- Cu2NiTe3 (P21/m): r2SCAN+rVV10 colour CIELAB (L*) 75, colour CIELAB (a*) 5, colour CIELAB (b*) 21, colour CIELAB (C*) 22
- C14H16FeN2O6 (P21/c): r2SCAN+rVV10 electrons per atom (filled shells, N 2p) 3.2, band centre from the valence band top (filled shells, N 2p) -6.03 eV, electrons per atom (filled shells, H 1s) 0.6, band centre from the valence band top (filled shells, H 1s) -7.88 eV, electrons per atom (filled shells, Fe 3d) 6.1, band centre from the valence band top (filled shells, Fe 3d) -3.33 eV
- SiBO$_{x}$N$_{y}$ glass (Si:B = 52:48, O:N = 79:21): r2SCAN+rVV10 (remark: a learned potential made the glass) harmonic heat capacity (500 K) 1.07 J/(g K), harmonic heat capacity (600 K) 1.16 J/(g K)
- rhombohedral SrYAlGa$_{3}$ (R3m, no. 160): HSE theoretical band gap 0.0 eV
- trigonal CdZnTe$_{2}$ (P3m1, no. 156), vacant Cd site, defect formation energy minimized over growth conditions: r2SCAN+rVV10 with HSE06 band edges formation energy with Fermi level at valence band top (charge +2) 2.08 eV, formation energy with Fermi level at valence band top (charge 0) 1.88 eV, formation energy with Fermi level at valence band top (charge -1) 1.89 eV, formation energy with Fermi level at valence band top (charge -2) 2.31 eV
- orthorhombic Ru$_{2}$AgP$_{3}$ (Pnma, no. 62): r2SCAN+rVV10 net magnetic moment 0.0 μB per atom
- tetragonal WOF$_{4}$ (I4, no. 79): HSE theoretical least direct gap 6.44 eV, theoretical band gap with spin-orbit coupling 6.17 eV, theoretical least direct gap with spin-orbit coupling 6.37 eV
- hexagonal Ti$_{2}$NbCu$_{3}$ (P$\bar{6}$m2, no. 187): GGA-PBEsol density 7.415 g/cm³, mean distance to the nearest neighbour 2.683 Å, lattice constant a 2.683 Å, lattice constant c 13.63 Å, mean distance from the Cu site to its 12 nearest neighbours 2.716 Å
- triclinic Ag$_{3}$(CO$_{3}$)$_{2}$ (P$\bar{1}$, no. 2): r2SCAN+rVV10 hole mass (normal to the ab plane) 0.65 m_e, hole mass (along [110]) 4.0 m_e
- BaErAgTe3 (Cmcm): r2SCAN+rVV10 (remark: 4f levels left out) energy above hull 0.0 meV/atom, density 6.97 g/cm³, formation energy with spin-orbit coupling -1.459 eV/atom
- hexagonal Sc$_{5}$Pt$_{9}$Si$_{7}$ (P$\bar{6}$, no. 174): r²SCAN states at Fermi level with spin-orbit coupling 0.17 per eV per atom, cohesive energy with spin-orbit coupling 5.88 eV/atom
- monoclinic Bi$_{6}$TiO$_{8}$(PO$_{4}$)$_{2}$ (C2, no. 5): r2SCAN shifted to the HSE06 gap refractive index at 589 nm (at 31° from a) 2.18, refractive index at 589 nm (along b) 2.21, refractive index at 589 nm (at 11° from c) 2.25
- trigonal TiTaGaC (P$\bar{3}$m1, no. 164): OFR2 formation energy -0.7 eV per atom
- rhombohedral Pb$_{3}$CdS$_{2}$Se$_{2}$ (R3m, no. 160), (11$\bar{2}$0) biaxial strain, ε$_{∥}$ = -2.25%, ε$_{⊥}$ = 0: r2SCAN+rVV10 theoretical band gap 0.7 eV
- tetragonal RhSnSbO$_{6}$ (P4$_{2}$nm, no. 102), p-type carriers: r2SCAN+SOC (remark: The undoped crystal's own electrons and holes change the coefficient by 10 μV/K or more up to 10¹⁸ per cm³ at 900 K, and the second set's often at heavier doping and lower temperature too. Those values hang on the gap, and on giving electrons and holes the same relaxation time. r2SCAN usually makes a gap too narrow. HSE06 gives these bands a gap of 2.65 eV; The holes are so heavy that they may hop rather than move in bands, which the calculation assumes) Seebeck coefficient at 300 K (doping 1e+18 per cm³) 794 μV/K, Seebeck coefficient at 300 K (doping 1e+19 per cm³) 595 μV/K, Seebeck coefficient at 300 K (doping 1e+20 per cm³) 397 μV/K, Seebeck coefficient at 300 K (doping 1e+21 per cm³) 203 μV/K
- β1-Cu3Al (Fm-3m): HSE (remark: doubtful: it includes the strain energy of another functional's geometry) formation energy -0.2 eV per atom [experimental value: Cu3Al (phase not stated): formation enthalpy -16.8 kcal/mol (298 K)]
- TiNi2Ga on 3C-SiC(110): r²SCAN interface energy 1.83 J/m²
- orthorhombic Y$_{6}$Co$_{2}$Ag (Immm, no. 71): r²SCAN theoretical band gap 0.0 eV
- triclinic BaCoP$_{2}$O$_{7}$ (P$\bar{1}$, no. 2): r2SCAN+U percent change of axes for 1 percent of volume (a) 0.11, percent change of axes for 1 percent of volume (b) 0.69, percent change of axes for 1 percent of volume (c) 0.24
- Co2Mn3Ti(PO4)6 (P1): r2SCAN+U elastic constant (C11) 231 GPa, elastic constant (C12) 106 GPa, elastic constant (C13) 97.4 GPa, elastic constant (C22) 244 GPa, elastic constant (C23) 98.0 GPa, elastic constant (C33) 192 GPa
- cubic Ba$_{2}$NiRhO$_{6}$ (Fm$\bar{3}$m, no. 225): r2SCAN+U bulk modulus 139 GPa
- ThMgIr4 (F-43m): r²SCAN field gradient Vzz (Th) 0.00 ×10²¹ V/m², field gradient Vzz (Mg) 0.00 ×10²¹ V/m²
- Sr2BeUS5 (Cmc21): r2SCAN shifted to the HSE06 gap refractive index at 589 nm (along a) 2.96, refractive index at 589 nm (along b) 2.40, refractive index at 589 nm (along c) 2.34
- trigonal BaCoO$_{2}$ (P3$_{1}$21, no. 152), T = 300 K: r2SCAN+U cubic forces at classical thermal displacements percent of harmonic 21, four phonon percent of heat carrying phonons scattering 11, tunnelling percent of conductivity 11